First-principles data

Task: estimate the DFT (r2SCAN) result for K₂Te₂O₅ (P2₁/c, #14).
Answer: potassium phonon band centre 129 cm^-1, tellurium phonon band centre 172 cm^-1 and oxygen phonon band centre 386 cm^-1

Task: estimate the DFT (r2SCAN) result for PrNi₄Cd (F4̄3m, #216).
Answer: plasma frequency 3.16 eV, √⟨v_F²⟩ 3.59 ×10⁵ m/s, ρ0 × λ 18.4 ×10⁻¹⁶ Ω m² and current spin polarisation P -30 %

Task: estimate the r2SCAN+rVV10 result for BaGd₂Cl₈ (C2/m, #12).
Answer: energy above the convex hull 21 meV per atom, energy of cohesion 4.71 eV per atom and ρ 4.48 g/cc

Task: estimate the DFT (PBEsol) result for AgGa₄AlSe₈ (P4̄2m, #111).
Answer: volume 24.2 Å³ per atom

Q: What does hybrid DFT (HSE06) give for substitutional nitrogen on the oxygen site complexed with substitutional tantalum on the tin site in rutile SnO₂?
A: The (+/0) charge transition level above the VBM is 1.54 eV and the (+/0) charge transition level below the CBM is 1.30 eV.

Task: estimate the hybrid DFT (HSE06) result for a random solid solution of MoS₀.₅Se₁.₅ (P6₃/mmc, #194).
Answer: calculated E_gap 1.41 eV

Task: estimate the DFT (r2SCAN) result for the (100) surface of La2Co2Ga2C (C2/m) (ending in half a plane of C over La).
Answer: μ_loc (topmost Co atoms) 1.39 μ_B

Task: estimate the DFT (r2SCAN) result for GaAl₂N₃ (Cc, #9).
Answer: average LO phonon energy 103 meV

Q: What does DFT (r2SCAN) give for Mg₃In₂Bi (P4/mmm, #123)?
A: The CIE L* is 90, the CIELAB a* (+ red, − green) is -3, the b* value is -3 and the chroma C* is 4.

Task: estimate the r2SCAN+rVV10 result for La₄Sb₂PTe (P2/m, #10).
Answer: plasma frequency 3.13 eV, √⟨v_F²⟩ 6.62 ×10⁵ m/s, ρ0 × λ 33.3 ×10⁻¹⁶ Ω m², minimum plasma energy ħω_p 3.03 eV, plasma frequency along the direction where it is highest 3.19 eV and ρλ along the most favorable axis 32.0 ×10⁻¹⁶ Ω m²

Task: estimate the r2SCAN+rVV10 result for BaSr2F (Fd-3m).
Answer: EFG asymmetry parameter η at the Sr site 0.00

Q: What does r2SCAN+rVV10 give for ErBiCl₆ (Amm2, #38)?
A: The rigidity modulus is 17 GPa and the E-modulus is 43 GPa.

Q: What does DFT (r2SCAN) give for CdBeSe₂ (Pmc2₁, #26)?
A: The volume is 22.4 Å³ per atom.

Task: estimate the DFT (r2SCAN) result for the Mo 3d photoelectron line of Y₂Mo₃Si₄ (P2₁/c, #14) (reference: molybdenum, in space group 229).
Answer: binding energy relative to the Fermi level 227.51 eV, XPS chemical shift -0.39 eV, initial-state shift -0.20 eV and final-state screening contribution to the chemical shift -0.19 eV

Q: What does DFT (r2SCAN) give for Cu₂Cd₅InS₈ (P4̄2m, #111)?
A: The volume is 23.2 Å³ per atom.

Q: What does DFT (r2SCAN) give for FeNi15Zn4 (P4/mmm)?
A: The magnetic moment per atom is 0.54 Bohr magnetons per atom.

Q: What does DFT (PBEsol) give for TiNiGe (Pnma, #62) (under uniaxial strain of -1% in the [010] direction)?
A: The lowest ω_opt(Γ) (< 0 if imaginary) is 114.0 cm^-1.

Task: estimate the r2SCAN+rVV10 result for the 1L WSSe (S side down)/cobalt(0001) interface.
Answer: rigid work of separation 1.120 J/m2, sheet-to-surface distance 2.265 angstrom, contact work function 5.136 eV and sheet-induced vacuum level shift -1.228 eV

Task: estimate the DFT (r2SCAN) result for Mg3Zn2 (P42/mnm).
Answer: C11 79.7 GPa, C12 52.7 GPa, C13 26.2 GPa, C33 118 GPa, C44 27.6 GPa and C66 35.0 GPa

Q: What does DFT (r2SCAN) give for SrY₃Ru (P6₃/mmc, #194)?
A: The volume magnetization μ0M is 0.063 T and the spin polarisation at the Fermi level is 12 %.

In experiments on Li2SO4 (monoclinic, P21/c), the density is 2.22 g/cm³.
Task: estimate the r2SCAN+rVV10 result for Li₂SO₄ (P2₁/c, #14).
Answer: ρ 2.29 g/cc, energy above the convex hull of competing phases 43 meV per atom and energy of cohesion 4.56 eV per atom

Task: estimate the DFT (r2SCAN) result for RhVO4 (I41md).
Answer: volume 10.1 Å³ per atom

Q: What does DFT (r2SCAN) give for BeZnTe₂ (R3m, #160) (under biaxial strain of +4.5% in the (0001) plane, other dimensions fixed)?
A: The average nearest-neighbor distance is 2.557 angstrom, the shortest Te–neighbor distance in the first coordination shell is 2.467 angstrom and the maximum first-shell Te–neighbour separation r_max is 2.679 angstrom.

Task: estimate the HSE06 + SOC result for mobile holes (h⁺) in Na₂AgSb (Cmcm, #63).
Answer: (PF/τ)_max (300 K, abs(S) ≥ 100 μV/K) 6.3 ×10¹⁰ W/(m K² s)